First-principles data

crystal  symmetry  method  result
Ca2MnTaO6  P21/m  r2SCAN+U  nearest-neighbour Mn–O distance 1.95 Å; nearest-neighbour Ta–O distance 1.96 Å; nearest-neighbour Ca–O distance 2.33 Å
ZnInF3  Pm-3m  DFT (r2SCAN)  nearest-neighbour Zn–F distance 2.06 Å; nearest-neighbour In–F distance 2.91 Å
magnesium platinum germanide (Mg₂PtGe)  P6₃/mmc  DFT (r2SCAN)  nearest-neighbour Pt–Ge distance 2.53 Å; nearest-neighbour Mg–Pt distance 2.82 Å
Y-Zr-Rh compound Y₂ZrRh₂  Immm  DFT (r2SCAN)  nearest-neighbour Zr–Rh distance 2.61 Å; nearest-neighbour Y–Rh distance 3.01 Å